Calculated properties

| Crystal | Symmetry | Method | Remark | Magnetic moment [μB per formula unit] |
|---|---|---|---|---|
| GaMnNi$_{2}$ | I4/mmm | PBE | - | 4.20 |
| InSe$_{2}$Sm | R-3m | HSE06 | other calculations of this phase find no net moment | 5.56 |
| Cu2NiO4 | C2/c | r²SCAN+U | - | 0.00 |
| La$_{2}$NiO$_{6}$Sn | P4/mmm | PBEsol | another spin order may be lower | 0.69 |
| CdMn | Pm-3m | r2SCAN | not the ground state | 4.12 |
| FeMn$_{4}$Ta$_{5}$ | P4/mmm | HISS | - | 1.01 |
| Mg3Cd3Mn2Te8 | Pmn21 | r²SCAN+rVV10 | - | 0.00 |
| Al$_{4}$Co$_{2}$NiRu | P4/mmm | r2SCAN | another spin order may be lower | 0.88 |
| AgBiNi$_{3}$Pd$_{3}$ | Amm2 | r2SCAN | another spin order may be lower | 1.51 |
| NO$_{2}$SnTa | P-1 | rev-vdW-DF2 | - | 0.00 |
| Co$_{5}$CuGa$_{4}$ | P4/mmm | GAM | other calculations of this phase find no net moment | 1.40 |
| CoRhAl2 | P4/mmm | PBE | - | 0.25 |
| Hf15RuO32 | P1 | r2SCAN | the magnetic order is undecided | 2.00 |
| RuSiY | Pnma | r2SCAN | - | 0.00 |
| SrRhPb | Pnma | r2SCAN | - | 0.00 |
| Fe$_{2}$GaPrSn | I4mm | LDA | 4f moments left out; another spin order may be lower | 2.86 |